Computed values

CoAgCu (P3m1) | r²SCAN | magnetic moment per formula unit: 0.00 μB
Mg5PrLu2 (I4/mmm) | PBEsol (remark: doubtful: the run may have ended in a false, metastable or unconverged electronic or spin state; another spin order may be lower) | magnetic moment per formula unit: 2.58 μB
Al2N (P3m1) | r²SCAN | magnetic moment per formula unit: 0.00 μB
K3GdBr6 (P21/c) | r²SCAN (remark: the magnetic order is undecided) | magnetic moment per formula unit: 7.0 μB